{"formula": "iron(II) titanate", "sg": "P-31c", "xc": "r2SCAN+U", "remark": "the magnetic order is undecided", "net moment per formula unit [μB]": 0.00}
{"formula": "Mn4GaGe3", "sg": "R3", "xc": "r2SCAN", "remark": "other calculations of this phase find no net moment", "total magnetic moment per formula unit [Bohr magnetons]": 9.39}